r²SCAN+rVV10 run on TiBiOx glass (Ti:Bi = 82:18) (remark: a learned potential made the glass) finished: electronic dielectric constant = 5.65, static dielectric constant = 34.3
r²SCAN+U shifted to the HSE06 gap run on NaCeTiO4 (P4/nmm, No. 129) finished: computed optical absorption onset relative to Eg = 0.31 eV, energy at which direct absorption first reaches 10 per micrometre = 5.67 eV, linear absorption coefficient (direct transitions, 589 nm) = 0.15 per μm, maximum theoretical PV efficiency for a 0.5-micrometer-thick absorber (direct absorption only) = 12.9 %
r²SCAN+U run on Rb3MnO4 (C2) finished: hole effective mass perpendicular to the ab plane = 5.9 m₀, effective mass of holes in the a direction = 16 m₀, hole mass along the b-axis = 22 m₀
r²SCAN-L run on Co3PtNi2 (I4_1/amd, No. 141), (001)-plane biaxial strain: +2.4% finished: magnetization M = 1.19 Bohr magnetons per atom
r2SCAN run on Zr2PdPt5 (Pbam, No. 55) finished: real part of the dielectric function at 633 nm = 20, imaginary dielectric function ε2(633 nm) = 40
r2SCAN run on MnRh4Ga3 (Pmmm, No. 47) finished: magnetization = 0.50 T, spin polarization at EF = 9 %
r2SCAN run on TiP-type ZrAs (P63/mmc), (10-10) surface finished: surface energy σ = 1.17 J m-2
r2SCAN run on Ca4PbSn (P4/mmm, No. 123), tin-119 Mössbauer spectra finished: isomeric shift of Sn referred to CaSnO3 or SnO2 = 1.75 mm/s, Sn quadrupole splitting = 0.01 mm/s, tin electric field gradient (Vzz) = -0.147 ×10²¹ V/m², tin electric field gradient (EFG) asymmetry parameter = 0.00
r²SCAN+rVV10 run on ordered Hg0.25Cd0.75Te (P-43m, No. 215) finished: mean atoms-in-molecules (AIM) charge on Hg = 0.19 e, mean atoms-in-molecules (AIM) charge on Cd = 0.60 e, mean atoms-in-molecules (AIM) charge on Te = -0.50 e
r²SCAN+rVV10 run on TlSbCl6 (C2/c, No. 15) finished: distance to the convex hull = 0.0 meV atom⁻¹, E_coh per atom = 2.69 eV/atom, volumetric mass density = 4.22 g/cm3, formation energy with SOC = -1.037 eV/atom
r2SCAN run on ScHfSi2 (P21/m), (010) surface finished: surface energy σ = 1.62 J m-2
r2SCAN run on Na3VO4(11-20) (P6_3mc, No. 186) finished: surface energy σ = 0.41 J m-2
r2SCAN run on LaMgAl4 (P6/mmm, No. 191) finished: spectral width of the hyperbolic regime = 0.00 eV, mean imaginary dielectric constant ε₂ due to interband transitions at wavelengths of 800 to 2500 nm = 55
PBEsol run on alpha-ZnP2, -2.25% strain along [001], no Poisson relaxation finished: lowest optical phonon frequency at Γ (imaginary shown as negative) = 57.32 cm-1
M06-SX run on BaNiCl6 (R-3m, No. 166) finished: strong-absorption edge at α = 10 × 10⁴ cm⁻¹ = 2.129 eV, spectral reflectance at 589 nm = 31.29 %, RI at 589 nm = 3.497, extinction coefficient κ (λ = 589 nm) = 0.368, RI at 193 nm = 1.111, extinction coefficient κ (λ = 193 nm) = 0.353
r²SCAN+rVV10 run on In(101) on BeO(10−10) (wurtzite structure) (remark: this method failed a lab check: a work of adhesion's change between two substrates) finished: work of separation W_sep = 0.38 J m-2, effective work of adhesion min(W_sep, 2γ_metal) = 0.38 J m-2
r2SCAN run on BaAg2SiSeS3 (P1, No. 1) finished: computed energy gap = 1.23 eV
r²SCAN with HSE06 band edges run on ordered Mg0.25Cd0.75O (Pmmm, No. 47), Gd replacing Cd (Gd_Cd), 2t (x, y, z) = (0.5, 0.5, 0.24) (remark: further charges may be stable; Its formation energy is below zero at every Fermi level, so either the crystal takes up this defect in bulk, or a competing phase that would limit it isn't listed; 4f levels left out) finished: charge-state transition level (0/+1) under the CBM = 0.00 eV
r2SCAN run on Li3YBi2S6 (C2/m) finished: splitting of the top two valence bands = 0.71 eV
r2SCAN run on Cu3NbTeSe3 (R3m, No. 160) finished: distance to the convex hull = 0.0 meV atom⁻¹, E_coh per atom = 4.04 eV/atom, volumetric mass density = 5.69 g/cm3, formation energy with SOC = -0.543 eV/atom
r2SCAN run on NiAuIn2 (P-3m1) finished: electronic density of states N(EF) with SO coupling = 0.40 per eV per atom
r2SCAN run on Sc12Fe6In (Im-3, No. 204) finished: density of electronic states at εF = 0.87 per eV per atom
a learned potential run on amorphous Si81Ta12Ti7 oxide finished: specific mass = 2.802 g/cm3, number density n = 63.908 atoms/nm³, coordination number averaged over all cations = 4.150
r²SCAN with HSE06 band edges run on ordered Sn0.5Ge0.5O2 (Cmmm, No. 65), missing Sn atom (v_Sn) finished: no. of unpaired e⁻ (charge +3) = 1, no. of unpaired e⁻ (charge +2) = 0.00, no. of unpaired e⁻ (charge +1) = 1, no. of unpaired e⁻ (charge 0) = 0.00, no. of unpaired e⁻ (charge -3) = 1, no. of unpaired e⁻ (charge -4) = 0.00